| Compound | Space group | Method | Volumetric mass density [g/cm3] |
|---|---|---|---|
| BaMnO₂ | I4̄2d | r²SCAN+U | 5.54 |
| Cu2Mg(PO4)2 | C2 | r²SCAN | 3.99 |